First-principles data

Task: estimate the r2SCAN+rVV10 result for hexagonal ordered W0.5Mo0.5Se2 (#187).
Answer: bulk modulus divided by modulus of rigidity 1.48, longitudinal sound velocity 3.47 km/s, transverse elastic wave velocity vt 2.07 km/s, mean acoustic wave velocity 2.29 km/s, θD 248 K and κL,min 0.56 W/m-K

Q: What does DFT (r2SCAN) give for Fe3Ni12Pt (P4/mmm)?
A: The average net Bader charge per Fe atom is 0.52 e, the average net Bader charge per Ni atom is -0.07 e and the average net Bader charge per Pt atom is -0.68 e.

Q: What does DFT (r2SCAN) give for monoclinic N5 Nb2 Sc1 Zn1 (#8)?
A: The atomic volume is 11.9 A^3/atom.

Q: What does r2SCAN+rVV10 give for K3SnAs3 (Cm)?
A: The interband part of Im ε(ω) at a photon energy of 3 eV is 9.1 and the interband part of Im ε(ω) at a photon energy of 5 eV is 7.9.

Q: What does PBEsol+SOC give for hexagonal H3 Ho1 O3 (#176)?
A: The largest atomic spin magnetic moment is 3.753 μB and the maximum on-site orbital magnetic moment (absolute value) is 4.107 μB.

Q: What does hybrid DFT (HSE06) give for a neutral silver monovacancy (11-fold site) in trigonal Ag3 Au2 La4 (#164) (36-atom supercell)?
A: The N(E) within ~0.4 eV of EF is 0.607 states/eV per atom.

Q: What does DFT (r2SCAN) give for CeAu3Al7 (R-3c)?
A: The Fermi-level DOS including spin-orbit effects is 0.28 per eV per atom.

Q: What does r2SCAN+rVV10 give for monoclinic C6H10Cl2N2 (#15)?
A: The average atomic basin volume of carbon from Bader analysis is 10.9 Å3, the average atomic basin volume of hydrogen from Bader analysis is 4.1 Å3, the average atomic basin volume of nitrogen from Bader analysis is 13.0 Å3 and the average atomic basin volume of chlorine from Bader analysis is 34.1 Å3.

Task: estimate the DFT (r2SCAN) result for Pd8As2Te (C2/m).
Answer: minimum Pd–As interatomic distance 2.44 angstrom and minimum Pd–Te interatomic distance 2.73 angstrom

Task: estimate the r2SCAN with HSE06 band edges result for silver on the bismuth site in triclinic Ag1 Bi3 O10 P2 (#1) (1a (0.18, 0.59, 0.07)) (remark: further charges may be stable).
Answer: unpaired electron count at charge -1 1 and unpaired electron count at charge -2 0.00

Q: What does DFT (r2SCAN) give for orthorhombic F5 Pd2 Rb1 (#74)?
A: The conduction-band effective mass along c is 4.2 m0, the electron effective mass along [100] is 5.2 m0 and the b-axis electron effective mass is 7.3 m0.

Q: What does r2SCAN+rVV10 give for rhombohedral Pb1 S6 Sr2 U1 (#146)?
A: The average net Bader charge per Sr atom is 1.57 e, the average net Bader charge per Pb atom is 1.12 e, the average net Bader charge per U atom is 2.19 e and the average net Bader charge per S atom is -1.08 e.

Task: estimate the PET-OMat-S (machine-learned potential) result for GaAl5B2N8 (P3m1).
Answer: lowest optical phonon frequency at Γ (imaginary shown as negative) 81.24 cm^-1

Q: What does r2SCAN+rVV10 give for a film of orthorhombic CuTe (001) on full-Heusler Co2FeGa (100)?
A: The interfacial work of separation is 1.64 J/m^2, the minimum distance across the interface d_min is 2.44 angstrom and the contact potential difference Φ(CuTe) − Φ(Co2FeGa) is 0.454 eV.

Task: estimate the DFT (r2SCAN) result for cubic Co6 In1 Zr12 (#204).
Answer: density of electronic states at εF 1.09 per eV per atom

Task: estimate the DFT (r2SCAN) result for the (110) facet of cubic Cs2 F6 K1 Rh1 (#225) (6.4 Å thick film).
Answer: surface energy 0.39 J/m^2

Task: estimate the r2SCAN+rVV10 result for amorphous Sn53Zn47 oxide (remark: a learned potential made the glass; this method failed its lab check; its conductivities tend to be low).
Answer: κAF at 300 K 0.800 W/m-K and thermal diffusivity at 300 K 0.312 mm²/s

Task: estimate the a dielectric-dependent hybrid + SOC result for the β-Al1.5In0.5O3/β-Al0.25Ga1.75O3 interface grown on β-Al1.5In0.5O3(−201) (remark: this method failed a lab check: barrier for holes).
Answer: VBM of β-Al1.5In0.5O3 relative to β-Al0.25Ga1.75O3 -0.061 eV

Q: What does DFT (r2SCAN) give for orthorhombic indium oxyfluoride (#70) (remark: has imaginary modes)?
A: The optical permittivity ε_opt is 3.48, the index of refraction is 1.86, the birefringence magnitude is 0.030, the normal-incidence reflectivity from ε∞ is 0.091, the αe is 4.09 Å³ per formula unit and the highest longitudinal-optic (LO) polar mode frequency is 594 cm^-1.

Task: estimate the r2SCAN+U result for monoclinic Ca1 Cr3 O13 P3 (#11).
Answer: energy above the convex hull 21 meV atom⁻¹ and density ρ 3.53 g/cm3

Q: What does r2SCAN+rVV10 give for a film of orthorhombic Sr2Ge (010) on SnSe (100) (Pnma)?
A: The interfacial work of separation is 1.08 J/m^2, the minimum distance across the interface d_min is 2.66 angstrom and the interfacial dipole is -1.04 eV.

Task: estimate the DFT (r2SCAN) result for Sr2Zn4Sn3Ge (P-4m2).
Answer: unscreened Drude plasma frequency ħω_p 4.81 eV, smallest principal value of unscreened ħω_p 1.82 eV, lowest bulk plasmon energy 12.43 eV, solar energy absorption of an opaque layer 43 %, daylight transmission at 10 nm thickness 16 % and spectral width of the hyperbolic regime 0.43 eV

Q: What does SevenNet-l3i5 (machine-learned potential) give for tetragonal F2 Rb1 (#139) ([100] axis strained uniaxially by +2%)?
A: The energy difference ΔE with respect to the unstrained lattice is 0.790 meV atom⁻¹ and the tension-positive uniaxial stress is 0.638 GPa.

Q: What does hybrid DFT (HSE06) give for Y4Si2O7S3 (I41/amd)?
A: The calculated min. direct gap is 3.53 eV and the calculated band gap with SOC is 3.52 eV.
As measured, Y4Si2O7S3 (I41/amd) has a band gap of 3.6 eV (approximate).

Q: What does DFT (r2SCAN) give for the (103) facet of tetragonal Fe2 Ge2 La1 (#139) (terminated by Fe over Ge)?
A: The isotropic part of the surface stress tensor (positive for tension) is 1.0 N/m.

Q: What does r2SCAN+rVV10 with HSE06 band edges give for a hydrogen interstitial defect in monoclinic P8 Sr5 (#12) (under the most favorable growth conditions for the defect)?
A: The energy of formation for net charge +1 with the electron chemical potential at the VBM is 0.12 eV and the energy of formation for net charge -1 with the electron chemical potential at the VBM is 2.49 eV.

Q: What does DFT (r2SCAN) give for hexagonal Ba1 La1 N7 Si4 (#186) (absolute temperature 300 K)?
A: The intragrain lattice thermal conductivity along a for a grain size of 100 nm is 2.4 W/m-K, the κL along b in a single 100 nm grain is 2.4 W/m-K and the κL along c in a single 100 nm grain is 2.7 W/m-K.

Q: What does DFT (r2SCAN) give for rhombohedral Mg1 O3 Pd1 (#161)?
A: The static dielectric constant is 14.5.

Q: What does SevenNet-0 (machine-learned potential) give for Ga2Al3O8 (C2/m) (+2% biaxial strain in the (010) plane)?
A: The lowest optical phonon frequency at Γ (imaginary shown as negative) is 143.0 cm^-1.

Task: estimate the r2SCAN+rVV10 result for monoclinic C6H2Br2Cl3NO (#14).
Answer: electric field gradient Vzz at O -16.1 ×10²¹ V/m², EFG asymmetry parameter η at the O site 0.01, absolute value of eQV_zz/h at the oxygen nucleus 9.99 MHz, highest pure quadrupole resonance frequency of oxygen 3.00 MHz, electric field gradient Vzz at N -5.02 ×10²¹ V/m² and EFG asymmetry parameter η at the N site 0.51

Task: estimate the DFT (r2SCAN) result for a neutral calcium monovacancy in rankinite (tricalcium disilicate) (in the calcium-rich limit, 4e position at fractional coordinates 0.29, 0.56, 0.01).
Answer: formation energy before relaxation 11.29 eV

Q: What does PBEsol+DMFT give for triclinic As2 Cd1 Co1 Mg1 O8 (#1) (+0.8% (001) biaxial strain)?
A: The largest long-lived d-shell local moment in the paramagnetic state is 2.890 μB and the maximum equal-time d-shell moment is 2.912 μB.